Calculated properties

Within r2SCAN+rVV10, triclinic AgOsOCl<sub>4</sub> (P-1) is found to have a V<sub>zz</sub> at the Ag nucleus of -3.56 ×10²¹ V/m², a V<sub>zz</sub> at the O nucleus of 1.71 ×10²¹ V/m², an asymmetry parameter η of the O EFG tensor of 0.20, a size of the O NMR quadrupolar coupling C<sub>Q</sub> of 1.06 MHz and a highest ν<sub>NQR</sub>(O) of 0.314 MHz.
tetragonal Pt<sub>2</sub>CdZn (P4/mmm) was studied in r2SCAN, where its V<sub>zz</sub> at the Cd nucleus equals -6.01 ×10²¹ V/m², its asymmetry parameter η of the Cd EFG tensor equals 0.00, its V<sub>zz</sub> at the Zn nucleus equals -1.85 ×10²¹ V/m², its asymmetry parameter η of the Zn EFG tensor equals 0.00, its size of the Zn NMR quadrupolar coupling C<sub>Q</sub> equals 5.47 MHz and its highest ν<sub>NQR</sub>(Zn) equals 1.64 MHz.
Within r2SCAN, monoclinic copper silver selenide (C2/m) is found to have a V<sub>zz</sub> at the Se nucleus of -8.21 ×10²¹ V/m² and an asymmetry parameter η of the Se EFG tensor of 0.20.
Within r2SCAN, LiRuSn4 (I4/mcm) is found to have a V<sub>zz</sub> at the Li nucleus of -0.20 ×10²¹ V/m², an asymmetry parameter η of the Li EFG tensor of 0.00, a size of the Li NMR quadrupolar coupling C<sub>Q</sub> of 0.190 MHz, a highest ν<sub>NQR</sub>(Li) of 0.095 MHz, a V<sub>zz</sub> at the Ru nucleus of 1.81 ×10²¹ V/m² and an asymmetry parameter η of the Ru EFG tensor of 0.00.
Within r2SCAN+U+rVV10, trigonal MnFe<sub>2</sub>I<sub>6</sub>Br<sub>2</sub> (P-3) is found to have a V<sub>zz</sub> at the Mn nucleus of -0.17 ×10²¹ V/m², an asymmetry parameter η of the Mn EFG tensor of 0.00, a size of the Mn NMR quadrupolar coupling C<sub>Q</sub> of 1.35 MHz, a highest ν<sub>NQR</sub>(Mn) of 0.406 MHz, a V<sub>zz</sub> at the Fe nucleus of -3.93 ×10²¹ V/m² and an asymmetry parameter η of the Fe EFG tensor of 0.00.
monoclinic KCuTiSeS<sub>2</sub> (P2<sub>1</sub>/m) was studied in r2SCAN, where its V<sub>zz</sub> at the Se nucleus equals 9.66 ×10²¹ V/m² and its asymmetry parameter η of the Se EFG tensor equals 0.86.
Within r2SCAN, monoclinic Y<sub>6</sub>CoPd<sub>2</sub> (P2<sub>1</sub>/c) is found to have a V<sub>zz</sub> at the Co nucleus of -0.81 ×10²¹ V/m², an asymmetry parameter η of the Co EFG tensor of 0.94, a size of the Co NMR quadrupolar coupling C<sub>Q</sub> of 8.24 MHz, a highest ν<sub>NQR</sub>(Co) of 1.60 MHz, a V<sub>zz</sub> at the Pd nucleus of -8.06 ×10²¹ V/m² and an asymmetry parameter η of the Pd EFG tensor of 0.95.
Within r2SCAN, tetragonal La<sub>2</sub>Rh<sub>4</sub>BiAs<sub>3</sub> (P-4m2) is found to have a V<sub>zz</sub> at the La nucleus of 5.79 ×10²¹ V/m², an asymmetry parameter η of the La EFG tensor of 0.27, a size of the La NMR quadrupolar coupling C<sub>Q</sub> of 28.8 MHz, a highest ν<sub>NQR</sub>(La) of 6.13 MHz, a V<sub>zz</sub> at the Bi nucleus of -53.9 ×10²¹ V/m² and an asymmetry parameter η of the Bi EFG tensor of 0.00.
monoclinic RbSr<sub>3</sub>Br<sub>7</sub> (C2/m) was studied in r2SCAN+rVV10, where its V<sub>zz</sub> at the Rb nucleus equals -4.76 ×10²¹ V/m², its asymmetry parameter η of the Rb EFG tensor equals 0.27, its size of the Rb NMR quadrupolar coupling C<sub>Q</sub> equals 15.4 MHz and its highest ν<sub>NQR</sub>(Rb) equals 7.78 MHz.
Within r2SCAN+rVV10, Na3LaHo2Se6 (C2/m) is found to have a V<sub>zz</sub> at the La nucleus of 3.95 ×10²¹ V/m², an asymmetry parameter η of the La EFG tensor of 0.13, a size of the La NMR quadrupolar coupling C<sub>Q</sub> of 19.7 MHz and a highest ν<sub>NQR</sub>(La) of 4.21 MHz.
Within r2SCAN, tetragonal Ta<sub>4</sub>MnSi<sub>3</sub> (I4/mcm) is found to have a V<sub>zz</sub> at the Ta nucleus of 9.46 ×10²¹ V/m², an asymmetry parameter η of the Ta EFG tensor of 0.78, a size of the Ta NMR quadrupolar coupling C<sub>Q</sub> of 725 MHz, a highest ν<sub>NQR</sub>(Ta) of 145 MHz, a V<sub>zz</sub> at the Mn nucleus of -5.27 ×10²¹ V/m² and an asymmetry parameter η of the Mn EFG tensor of 0.20.
Within r2SCAN+rVV10, orthorhombic Tl<sub>2</sub>AgGeBr<sub>5</sub> (Cmc2<sub>1</sub>) is found to have a V<sub>zz</sub> at the Ag nucleus of 6.20 ×10²¹ V/m², an asymmetry parameter η of the Ag EFG tensor of 0.43, a V<sub>zz</sub> at the Ge nucleus of -6.46 ×10²¹ V/m², an asymmetry parameter η of the Ge EFG tensor of 0.17, a size of the Ge NMR quadrupolar coupling C<sub>Q</sub> of 30.6 MHz and a highest ν<sub>NQR</sub>(Ge) of 5.09 MHz.